## Y$_{3}$InN$_{2}$ (yttrium indium nitride) [P6$_{3}$/mmc]
r²SCAN, Reuss's bound at 300 K results
Reuss bulk modulus K$_{R}$ at room temperature (r2SCAN): 102.9 GPa

## La$_{6}$IrO$_{12}$ (lanthanum iridium oxide) [R$\bar{3}$]
r²SCAN, Reuss's bound at 300 K results
Reuss bulk modulus K$_{R}$ at room temperature (r2SCAN): 124.9 GPa

## NaSrMg intermetallic [P3m1]
r²SCAN, Reuss's bound at 300 K results
Reuss bulk modulus K$_{R}$ at room temperature (r2SCAN): 14.8 GPa

## layered perovskite calcium pyroniobate [P2$_{1}$]
r²SCAN, Reuss's bound at 300 K results
Reuss bulk modulus K$_{R}$ at room temperature (r2SCAN): 113.5 GPa

## α-boron suboxide
r²SCAN, Reuss's bound at 300 K results
Reuss bulk modulus K$_{R}$ at room temperature (r2SCAN): 224.9 GPa
observed: bulk modulus = 228 GPa